Calculated properties

* amorphous Hf$_{0.59}$Al$_{0.34}$Ti$_{0.07}$O$_{1.83}$: r2SCAN+rVV10 (remark: a learned potential made the glass) mass density ρ$_{m}$ 7.35 g/cm3
* Hg$_{2}$CdTe$_{3}$ (space group Imm2, #44): r2SCAN+rVV10 crystallographic density D$_{x}$ 7.15 g/cm3, formation energy ΔE$_{cp}$ relative to the most competing phases 4 meV atom⁻¹, cohesive energy 2.00 eV atom⁻¹
* monoclinic Cu2HgSSnTe3 (space group No. 8): r2SCAN+rVV10 crystallographic density D$_{x}$ 6.53 g/cm3, formation energy ΔE$_{cp}$ relative to the most competing phases 35 meV atom⁻¹, cohesive energy 3.08 eV atom⁻¹
* SrMgPt (space group P4/nmm, #129): r2SCAN meta-GGA crystallographic density D$_{x}$ 6.93 g/cm3, formation energy ΔE$_{cp}$ relative to the most competing phases -39 meV atom⁻¹, cohesive energy 3.86 eV atom⁻¹, electronic density of states at the Fermi level N(E$_{F}$) 0.31 per eV per atom
* NiGeO$_{3}$ (space group R$\bar{3}$, #148): r2SCAN+U crystallographic density D$_{x}$ 6.18 g/cm3, formation energy ΔE$_{cp}$ relative to the most competing phases 25 meV atom⁻¹
* LiInTeSe (space group Cc, #9): r2SCAN+rVV10 crystallographic density D$_{x}$ 4.68 g/cm3, formation energy ΔE$_{cp}$ relative to the most competing phases 7 meV atom⁻¹, cohesive energy 3.25 eV atom⁻¹
* CaInAlSe4 (space group I-4): r2SCAN meta-GGA crystallographic density D$_{x}$ 4.023 g/cm3, mean distance to the closest neighbouring atom 2.494 Å, a-axis lattice constant 6.679 Å, c-axis lattice parameter 9.212 Å, mean bond length between the Ca site and its 4 nearest neighbours 2.911 Å
* amorphous Al$_{0.71}$Mg$_{0.29}$O$_{1.355}$: r2SCAN+rVV10 (remark: a learned potential made the glass) dens. 3.106 g/cm3, tensile modulus 150.115 GPa, mean coordination of the cations 4.609, avg. bond length 1.871 Å, formation energy per atom -3.157 eV atom⁻¹
* Ba6ZnAl (space group I4/mmm): r2SCAN meta-GGA crystallographic density D$_{x}$ 3.79 g/cm3
* hexagonal Gd$_{2}$O$_{3}$ (space group P$\bar{3}$m1, #164): r2SCAN meta-GGA crystallographic density D$_{x}$ 8.48 g/cm3, cohesive energy 7.00 eV atom⁻¹ [measured: Gd2O3 (Ia-3): density 7.6 g/cm³ (X-ray density)]
* Fe$_{2}$C (space group Pnnm, #58): r2SCAN meta-GGA crystallographic density D$_{x}$ 7.24 g/cm3, formation energy ΔE$_{cp}$ relative to the most competing phases 199 meV atom⁻¹, cohesive energy 5.45 eV atom⁻¹, electronic density of states at the Fermi level N(E$_{F}$) 0.53 per eV per atom [measured: Fe2C (phase not stated): density 7.16 g/cm³ (X-ray density)]
* NpZrN$_{2}$ (space group R$\bar{3}$m, #166): r2SCAN meta-GGA crystallographic density D$_{x}$ 10.99 g/cm3, formation energy ΔE$_{cp}$ relative to the most competing phases -33 meV atom⁻¹, cohesive energy 6.71 eV atom⁻¹, electronic density of states at the Fermi level N(E$_{F}$) 0.46 per eV per atom
* amorphous In$_{0.7}$Zn$_{0.13}$Hf$_{0.1}$Sn$_{0.07}$O$_{1.52}$: r2SCAN+rVV10 (remark: a learned potential made the glass) dens. 7.082 g/cm3, tensile modulus 112.868 GPa, mean coordination of the cations 5.646, avg. bond length 2.138 Å, formation energy per atom -1.986 eV atom⁻¹
* SrSiO3 (space group C2/c): r2SCAN meta-GGA crystallographic density D$_{x}$ 3.94 g/cm3, cohesive energy 6.19 eV atom⁻¹ [measured: SrSiO3 (hexagonal SrSiO3): density 3.65 g/cm³ (single crystal)]
* perovskite YCrO$_{3}$: r2SCAN+U crystallographic density D$_{x}$ 5.73 g/cm3, formation energy ΔE$_{cp}$ relative to the most competing phases -59 meV atom⁻¹ [measured: density 5780 kg/m³]
* Ca$_{2}$Pd$_{9}$As$_{3}$ (space group C2/c, #15): r2SCAN meta-GGA crystallographic density D$_{x}$ 8.91 g/cm3, formation energy ΔE$_{cp}$ relative to the most competing phases 20 meV atom⁻¹, cohesive energy 4.18 eV atom⁻¹, electronic density of states at the Fermi level N(E$_{F}$) 0.49 per eV per atom
* Dy$_{3}$Fe$_{2}$Si$_{3}$ (space group Cmcm, #63): r2SCAN meta-GGA crystallographic density D$_{x}$ 7.59 g/cm3
* FeCO$_{3}$ (space group C2/c, #15): r2SCAN+U crystallographic density D$_{x}$ 3.93 g/cm3 [measured: FeCO3 (siderite, R-3c): density 3.8 g/cm³ (natural mineral, specific gravity)]
* CuMg$_{3}$O$_{4}$ (space group I4/mcm, #140): r2SCAN+U crystallographic density D$_{x}$ 4.45 g/cm3, formation energy ΔE$_{cp}$ relative to the most competing phases 16 meV atom⁻¹
* MgFeC2 (space group Amm2): GGA-PBEsol crystallographic density D$_{x}$ 4.24 g/cm3, formation energy ΔE$_{cp}$ relative to the most competing phases 215 meV atom⁻¹, electronic density of states at the Fermi level N(E$_{F}$) 0.48 per eV per atom
* ordered Zr$_{0.5}$Ti$_{0.5}$TaV$_{2}$Ge$_{2}$ (space group Pmm2, #25), superlattice with 2/2 periodicity: r2SCAN meta-GGA crystallographic density D$_{x}$ 8.883 g/cm3, mean distance to the closest neighbouring atom 2.584 Å, a-axis lattice constant 3.661 Å, b lattice parameter 14.23 Å, c-axis lattice parameter 7.142 Å, average distance from Ti to its 5 nearest neighbors 2.631 Å
* Sr2NiIrO6 (space group C2/m): r2SCAN+U crystallographic density D$_{x}$ 7.12 g/cm3, formation energy ΔE$_{cp}$ relative to the most competing phases -38 meV atom⁻¹
* YHfPt$_{6}$ (space group R$\bar{3}$m, #166): r2SCAN meta-GGA crystallographic density D$_{x}$ 17.98 g/cm3, formation energy ΔE$_{cp}$ relative to the most competing phases 1 meV atom⁻¹, cohesive energy 6.69 eV atom⁻¹, electronic density of states at the Fermi level N(E$_{F}$) 0.42 per eV per atom
* NaTa$_{12}$Nb$_{4}$W$_{5}$Te$_{2}$ (space group P4/mmm, #123): r2SCAN meta-GGA crystallographic density D$_{x}$ 14.11 g/cm3, formation energy ΔE$_{cp}$ relative to the most competing phases 65 meV atom⁻¹, cohesive energy 7.06 eV atom⁻¹, electronic density of states at the Fermi level N(E$_{F}$) 0.84 per eV per atom